Calculated properties

hybrid DFT (HSE06) predicts that Rb2TiBr4Cl2 in I4/mmm has a unit-cell volume (18 atoms) of 584.1 Å³.
PET-OMat-S (machine-learned potential) predicts that Ga2PAs in P-1 has a conventional cell volume (8 atoms) of 148.1 Å³ and a volume per atom of 18.51 Å³.
AM05 predicts that AgCd in P4/mmm has a cell volume V (2 atoms) of 36.39 Å³.
HSE12+SOC predicts that LaRh in P2_1/m has a unit cell volume of 94.11 Å³ and a number of formula units Z of 2.
DFT-PBEsol gives B1 NaBr a unit cell volume of 208.6 Å³, a number of atoms in the cell of 8 and a volume per atom of 26.07 Å³.
DFT-PBE gives MoSBr in F-43m a volume of the unit cell (48 atoms) of 1020 Å³.
DFT-PBEsol predicts that GaBi3Al4O12 in R3 has a unit cell volume (hexagonal axes, 60 atoms) of 634.7 Å³.
MACE-MPA-0 (machine-learned potential) gives V2Mo3 in R-3m a unit cell volume (hexagonal axes, Z = 3) of 222.6 Å³.
DFT (r2SCAN) gives wakefieldite (YVO4) a volume of the unit cell of 320.1 Å³, a number of atoms in the cell of 24 and a volume per atom of 13.34 Å³.
vdW-DF2 gives LuMo6S8 in R-3 a cell volume V (hexagonal axes, 45 atoms) of 887.2 Å³.
DFT (r2SCAN) predicts that SrMg5Sb2As2 in P-3m1 has a unit cell volume (10 atoms) of 256.0 Å³.
hybrid DFT (HSE06) predicts that Ti2Pt2Au2InAl in P-4m2 has a unit cell volume (8 atoms) of 132.2 Å³.
SevenNet-0 (machine-learned potential) predicts that Zr3S in P6322 (remark: doubtful: it relaxed to a cell whose proportions differ from the given one's by over 8%) has a volume of the unit cell of 176.1 Å³, a number of formula units Z of 2 and a volume per atom of 22.01 Å³.
DFT (r2SCAN) gives WRe3C2 in P6_3/mmc a conventional cell volume (Z = 2) of 140.6 Å³.
spline MEAM (force field) predicts that bct Si in I4/mmm has a unit cell volume (8 atoms) of 166.3 Å³.
hybrid DFT (HSE06) gives Nb2CrMn in Fm-3m a unit cell volume of 228.3 Å³, a number of formula units Z of 4 and a volume per atom of 14.27 Å³.